{"formula": "TaRhGa", "sg": "P63/mmc", "xc": "r2SCAN meta-GGA", "energy above the convex hull [meV/atom]": 45, "energy of cohesion [eV per atom]": 5.97, "electronic DOS g(E_F) [per eV per atom]": 0.56, "bare electronic specific heat coefficient γ [mJ/(mol K²)]": 3.99, "density [g cm⁻³]": 12.99, "ΔE_f with SOC [eV per atom]": -0.553}
{"formula": "orthorhombic MgAuGa2", "sg": "Cmcm", "xc": "r2SCAN meta-GGA", "energy above the convex hull [meV/atom]": 20, "energy of cohesion [eV per atom]": 3.02, "electronic DOS g(E_F) [per eV per atom]": 0.28, "bare electronic specific heat coefficient γ [mJ/(mol K²)]": 2.60, "density [g cm⁻³]": 8.36, "ΔE_f with SOC [eV per atom]": -0.335}
{"formula": "MgNbRh2", "sg": "Fm-3m", "xc": "r2SCAN meta-GGA", "energy above the convex hull [meV/atom]": 28, "energy of cohesion [eV per atom]": 5.29, "electronic DOS g(E_F) [per eV per atom]": 0.77, "bare electronic specific heat coefficient γ [mJ/(mol K²)]": 7.32, "density [g cm⁻³]": 8.76}
{"formula": "rhombohedral VSi3C4", "sg": "R3m", "xc": "PBEsol+DMFT", "Sommerfeld coefficient γ [mJ/(mol K²)]": 13.392}